Simulation summary

Compound & Space group & System & Method & Remark & Result \\
\hline
tetragonal SrHfO3 & I4/mcm & - & LDA & - & mean electronic relative permittivity 4.457; long-wavelength refractive index (mean over directions) 2.111; birefringence (extraordinary less ordinary index) 0.032 \\
AgCuFr$_{2}$O$_{4}$ & Amm2, #38 & - & r²SCAN & - & mean electronic relative permittivity 3.855; long-wavelength refractive index (mean over directions) 1.964 \\
Ir$_{2}$SbAsSe$_{2}$ & P2$_{1}$, #4 & -1.5% strain applied along the [001] axis & r²SCAN+D3(BJ)-ATM & - & mean electronic relative permittivity 15.68; long-wavelength refractive index (mean over directions) 3.960 \\
Na2InGaH4 & Amm2 & - & SOGGA11 & doubtful: the k-mesh, or the interpolation on it, may be too coarse & mean electronic relative permittivity 7.844 \\
Zn$_{3}$MgS$_{2}$Se$_{2}$ & C2, #5 & - & r²SCAN & - & mean electronic relative permittivity 5.367; long-wavelength refractive index (mean over directions) 2.317 \\
SrSnV2O8 & P-3m1 & -4.5% biaxial strain in the (11-20) plane, other dimensions held & r²SCAN+D3(BJ)-ATM & - & mean electronic relative permittivity 3.563; long-wavelength refractive index (mean over directions) 1.888 \\
AlGaSe5 & I-4 & - & GGA-PBEsol & - & mean electronic relative permittivity 10.77; long-wavelength refractive index (mean over directions) 3.282 \\